Calculated properties

We ran r2SCAN on Cr2CdSe4 spinel and found that its modulus of rigidity is 28 GPa and its elastic modulus is 75 GPa. We ran PBEsol on Al4Cd3MgAc2 [#21] and found that its modulus of rigidity is 42 GPa and its elastic modulus is 104 GPa. We ran r2SCAN on FeTiSi [#38] and found that its modulus of rigidity is 99.6 GPa, its elastic modulus is 247 GPa, its Poisson coefficient is 0.24, its mass density is 5.53 g/cm³, its bulk modulus of elasticity is 158 GPa and its universal anisotropy index A^U is 1.3. In the lab, FeTiSi (ordered Fe2P-type superstructure, orthorhombic, Ima2) shows a density of 5.57 g/cm³ (directly measured density). When C6H20I4N2O2Pb [P21/c] is calculated with r²SCAN+rVV10, the modulus of rigidity is 7.1 GPa, the elastic modulus is 18.7 GPa, the Poisson coefficient is 0.32, the mass density is 3.28 g/cm³, the bulk modulus of elasticity is 16.6 GPa and the universal anisotropy index A^U is 0.57. We ran r2SCAN on ThPt2Ge2 [P4/nmm] and found that its modulus of rigidity is 46 GPa. When shimazakiite-4O (Ca2B2O5) is calculated with r2SCAN, the modulus of rigidity is 41.8 GPa, the elastic modulus is 109 GPa, the Poisson coefficient is 0.30, the mass density is 2.79 g/cm³, the bulk modulus of elasticity is 90.2 GPa and the universal anisotropy index A^U is 0.35. Experimentally, Ca2B2O5 (P21/c) has a density of 2.85 g/cm³. When Zn3Ir2RhY3 [#189] is calculated with r2SCAN, the modulus of rigidity is 39.8 GPa, the elastic modulus is 107 GPa, the Poisson coefficient is 0.35, the mass density is 9.32 g/cm³, the bulk modulus of elasticity is 118 GPa and the universal anisotropy index A^U is 0.47. When Cr3SiTe3 [P63/m] is calculated with r2SCAN, the modulus of rigidity is 25 GPa and the elastic modulus is 63 GPa.